Calculated properties

Sc3InN4 (space group Pmmm, orthorhombic) / DFT-r2SCAN / unit-cell volume: 94.28 Å³ / number of formula units Z: 1 / volume per atom: 11.79 Å³
ZrGeSi4N8 (space group R3m, rhombohedral) / PET-OMAD-S (machine-learned potential) / cell volume (hexagonal axes): 398.3 Å³ / number of atoms in the cell: 42 / volume per atom: 9.484 Å³
MgZnV2F10 (space group C2, monoclinic) / optB88-vdW / unit-cell volume: 352.3 Å³ / number of formula units Z: 2
La3YO6 (space group P3m1) / PET-MAD-S 1.6 (machine-learned potential) / volume of the conventional unit cell: 156.2 Å³ / number of formula units Z: 1
CsTmZnTe3 (space group Cmcm, orthorhombic) / PBE0 / unit cell volume (24 atoms): 875.0 Å³ / volume per atom: 36.46 Å³
Ti2V2W3Zn (space group P4/mmm) / DFT (LDA) / unit cell volume: 114.9 Å³ / number of atoms in the cell: 8
GeSi9 (space group I-4, tetragonal) / DFT-HSE06 / unit-cell volume: 407.4 Å³ / number of atoms in the cell: 20
MgPd6Ga (space group P4/mmm, tetragonal) / DFT-HSE06 / volume of the conventional unit cell (8 atoms): 120.2 Å³ / volume per atom: 15.02 Å³